Computed values

Compound, Space group, Theory, Result
RbTl₃Br₄, Cmmm, r2SCAN shifted to the HSE06 gap + SOC, theoretical absorption onset energy minus bandgap 0.05 eV; direct absorption edge (α = 10 μm⁻¹) 3.65 eV; direct-transition absorption coefficient α(589 nm) 0.00 per μm; theoretical maximum power conversion efficiency of a 0.5 μm thick solar cell from direct absorption 6.9 %
ordered Cd₀.₅Zn₀.₅S, Cm, r2SCAN shifted to the HSE06 gap, theoretical absorption onset energy minus bandgap 0.07 eV; direct absorption edge (α = 10 μm⁻¹) 3.80 eV; direct-transition absorption coefficient α(589 nm) 0.00 per μm; theoretical maximum power conversion efficiency of a 0.5 μm thick solar cell from direct absorption 10.3 %
ordered Na₂AuAs₀.₅P₀.₅, Amm2, r2SCAN shifted to the HSE06 gap, theoretical absorption onset energy minus bandgap 0.28 eV; direct absorption edge (α = 10 μm⁻¹) 1.29 eV; theoretical maximum power conversion efficiency of a 0.5 μm thick solar cell from direct absorption 22.2 %
ordered Ba₁.₅Sr₀.₅NF, Cm, r2SCAN shifted to the HSE06 gap, theoretical absorption onset energy minus bandgap 0.12 eV; direct absorption edge (α = 10 μm⁻¹) 3.15 eV; direct-transition absorption coefficient α(589 nm) 0.00 per μm; theoretical maximum power conversion efficiency of a 0.5 μm thick solar cell from direct absorption 16.2 %
LiCuUS₄, Imm2, r2SCAN shifted to the HSE06 gap, theoretical absorption onset energy minus bandgap 0.17 eV; direct absorption edge (α = 10 μm⁻¹) 1.62 eV; direct-transition absorption coefficient α(589 nm) 6.2 per μm; theoretical maximum power conversion efficiency of a 0.5 μm thick solar cell from direct absorption 27.4 %
Co3F8·2H2O, P-1, r2SCAN+U shifted to the HSE06 gap, theoretical absorption onset energy minus bandgap 0.09 eV; direct absorption edge (α = 10 μm⁻¹) 3.06 eV; direct-transition absorption coefficient α(589 nm) 1.7 per μm; theoretical maximum power conversion efficiency of a 0.5 μm thick solar cell from direct absorption 17.6 %